Compound  Space group  Method  Result
CaY3Pt4  Pm, monoclinic  r2SCAN  cell volume 178.0 Å³; number of atoms in the cell 8; volume per atom 22.25 Å³
Zr3O  P6322, hexagonal  PBEsol  cell volume (Z = 2) 139.4 Å³
CaLaAuGa  F-43m, cubic  HSE06  cell volume (16 atoms) 414.9 Å³
LaAlS3  R-3c, rhombohedral  HSE06  cell volume (hexagonal axes) 608.6 Å³; number of formula units Z 6; volume per atom 20.29 Å³
A15 Cr3Si  -  PBEsol  cell volume (Z = 2) 89.41 Å³
ZnOsF6  P3  SOGGA  cell volume (24 atoms) 314.0 Å³
RuGe  Pm-3m, cubic  PET-OMat-S (machine-learned potential)  cell volume (2 atoms) 27.97 Å³
ordered Cd0.2Hg0.8Se0.4S0.2Te0.4  Cm, monoclinic  B3LYP  cell volume (20 atoms) 656.3 Å³
In14BiSb  Amm2, orthorhombic  r2SCAN  cell volume (Z = 2) 883.5 Å³
NiAlF6  C2/m  rVV10  cell volume 180.4 Å³; number of atoms in the cell 16; volume per atom 11.28 Å³
LiI  P63/mmc, hexagonal  r2SCAN+rVV10  cell volume 114.2 Å³; number of atoms in the cell 4; volume per atom 28.54 Å³
Nb8NiPt3  I4mm, tetragonal  PBEsol  cell volume 394.7 Å³; number of formula units Z 2
Ti2TaAl5  I4/mmm  PBEsol  cell volume (Z = 2) 250.5 Å³
Ba3Al2N4  Pnna  r2SCAN  cell volume 637.2 Å³; number of atoms in the cell 36
CdIn2O4  P-42m, tetragonal  PBEsol  cell volume 121.8 Å³; number of atoms in the cell 7
ScPtO4  P-1  r2SCAN  cell volume 73.27 Å³; number of formula units Z 1